Computed values

[r²SCAN] TiNb2Mo3 in Cmm2, (010) surface, 6.8 Å film: electron work function = 4.67 eV